Within PBE+U, tetragonal FeF$_{2}$ (#136) is found to have a net magnetisation per formula unit of 0.00 μ_B.

cubic Cr$_{4}$Fe$_{8}$AlGa$_{3}$ (#215) was studied in r2SCAN (remark: another spin order may be lower), where its net magnetisation per formula unit equals 30.12 μ_B.

L21 MnRh$_{2}$Al was studied in HISS (remark: other calculations of this phase find no net moment), where its net magnetisation per formula unit equals 4.85 μ_B.

monoclinic Sr$_{6}$RuIr$_{2}$O$_{12}$ (#12) was studied in r2SCAN, where its net magnetisation per formula unit equals 3.98 μ_B.